Simulation summary

[r2SCAN + spin-orbit coupling] Sr2YPaAs4 (P2/m): SOC-induced valence-band spin splitting = 0.00 meV, spin-splitting parameter α of the valence band = 0.00 eV Å, spin splitting of the conduction band = 0.00 meV, conduction band spin splitting parameter αc = 0.00 eV Å
[r2SCAN + spin-orbit coupling] monoclinic AgIrS₂ (No. 13): SOC-induced valence-band spin splitting = 0.00 meV, spin-splitting parameter α of the valence band = 0.00 eV Å, spin splitting of the conduction band = 0.00 meV, conduction band spin splitting parameter αc = 0.00 eV Å
[r2SCAN + spin-orbit coupling] cubic ordered Cs₀.₅Rb₁.₅O (No. 224): SOC-induced valence-band spin splitting = 0.00 meV, spin-splitting parameter α of the valence band = 0.00 eV Å, spin splitting of the conduction band = 0.00 meV, conduction band spin splitting parameter αc = 0.00 eV Å
[r2SCAN + spin-orbit coupling] monoclinic Lu₂Si₂O₇ (No. 14): SOC-induced valence-band spin splitting = 0.00 meV, spin-splitting parameter α of the valence band = 0.00 eV Å, spin splitting of the conduction band = 0.00 meV, conduction band spin splitting parameter αc = 0.00 eV Å
[r2SCAN + spin-orbit coupling] hexagonal MgSe (No. 176): SOC-induced valence-band spin splitting = 0.00 meV, spin-splitting parameter α of the valence band = 0.00 eV Å, spin splitting of the conduction band = 0.00 meV, conduction band spin splitting parameter αc = 0.00 eV Å
[r2SCAN + spin-orbit coupling] tetragonal Cs₂TlCa₂F₇ (No. 139): SOC-induced valence-band spin splitting = 0.00 meV, spin-splitting parameter α of the valence band = 0.00 eV Å, spin splitting of the conduction band = 0.00 meV, conduction band spin splitting parameter αc = 0.00 eV Å
[r2SCAN + spin-orbit coupling] trigonal TlMgInBr₆ (No. 149): SOC-induced valence-band spin splitting = 14 meV, spin splitting of the conduction band = 120 meV
[r2SCAN + spin-orbit coupling] GaRhO3 (Cmc21): SOC-induced valence-band spin splitting = 100 meV, spin splitting of the conduction band = 46 meV
[r2SCAN + spin-orbit coupling] Sr3Ga3Ge2SbO14 (P321): SOC-induced valence-band spin splitting = 14 meV, spin-splitting parameter α of the valence band = 0.21 eV Å, spin splitting of the conduction band = 0.00 meV
[r2SCAN + spin-orbit coupling] monoclinic Ta₂TeO₈ (No. 12): SOC-induced valence-band spin splitting = 0.00 meV, spin-splitting parameter α of the valence band = 0.00 eV Å, spin splitting of the conduction band = 0.00 meV, conduction band spin splitting parameter αc = 0.00 eV Å
[r2SCAN + spin-orbit coupling] BaLaO2Cl (P4mm): SOC-induced valence-band spin splitting = 0.00 meV, spin splitting of the conduction band = 0.00 meV
[r2SCAN + spin-orbit coupling] tetragonal SrMg₃GeN₄ (No. 88): SOC-induced valence-band spin splitting = 0.00 meV, spin-splitting parameter α of the valence band = 0.00 eV Å, spin splitting of the conduction band = 0.00 meV, conduction band spin splitting parameter αc = 0.00 eV Å
[r2SCAN + spin-orbit coupling] monoclinic TlSbB₂O₆ (No. 9): SOC-induced valence-band spin splitting = 0.00 meV, spin splitting of the conduction band = 15 meV
[r2SCAN + spin-orbit coupling] Cs3(NH3)4F3 (I-43d): SOC-induced valence-band spin splitting = 0.00 meV, spin splitting of the conduction band = 0.00 meV
[r2SCAN + spin-orbit coupling] monoclinic Ag₃OF (No. 14): SOC-induced valence-band spin splitting = 0.00 meV, spin-splitting parameter α of the valence band = 0.00 eV Å, spin splitting of the conduction band = 0.00 meV, conduction band spin splitting parameter αc = 0.00 eV Å
[r2SCAN + spin-orbit coupling] rhombohedral SrCaAsBr (No. 160): SOC-induced valence-band spin splitting = 0.00 meV, spin splitting of the conduction band = 0.00 meV
[r2SCAN + spin-orbit coupling] K3Mg2PaS6 (C2/m): SOC-induced valence-band spin splitting = 0.00 meV, spin-splitting parameter α of the valence band = 0.00 eV Å, spin splitting of the conduction band = 0.00 meV, conduction band spin splitting parameter αc = 0.00 eV Å
[r2SCAN + spin-orbit coupling] triclinic C₁₂H₁₄N₂O₅ (No. 2): SOC-induced valence-band spin splitting = 0.00 meV, spin-splitting parameter α of the valence band = 0.00 eV Å, spin splitting of the conduction band = 0.00 meV, conduction band spin splitting parameter αc = 0.00 eV Å
[r2SCAN + spin-orbit coupling] hexagonal BaZn₃In₂O₇ (No. 186): SOC-induced valence-band spin splitting = 0.00 meV, spin splitting of the conduction band = 0.00 meV
[r2SCAN + spin-orbit coupling] trigonal Lu₂CI₂ (No. 164): SOC-induced valence-band spin splitting = 0.00 meV, spin-splitting parameter α of the valence band = 0.00 eV Å, spin splitting of the conduction band = 0.00 meV, conduction band spin splitting parameter αc = 0.00 eV Å
[r2SCAN + spin-orbit coupling] antifluorite K₂O: SOC-induced valence-band spin splitting = 0.00 meV, spin-splitting parameter α of the valence band = 0.00 eV Å, spin splitting of the conduction band = 0.00 meV, conduction band spin splitting parameter αc = 0.00 eV Å
[r2SCAN + spin-orbit coupling] tetragonal SrHgF₄ (No. 123): SOC-induced valence-band spin splitting = 0.00 meV, spin-splitting parameter α of the valence band = 0.00 eV Å, spin splitting of the conduction band = 0.00 meV, conduction band spin splitting parameter αc = 0.00 eV Å
[r2SCAN + spin-orbit coupling] orthorhombic Ca₃PbTe₄ (No. 47): SOC-induced valence-band spin splitting = 0.00 meV, spin-splitting parameter α of the valence band = 0.00 eV Å, spin splitting of the conduction band = 0.00 meV, conduction band spin splitting parameter αc = 0.00 eV Å
[r2SCAN + spin-orbit coupling] trigonal Li₂GeF₆ (No. 150): SOC-induced valence-band spin splitting = 13 meV, spin splitting of the conduction band = 0.00 meV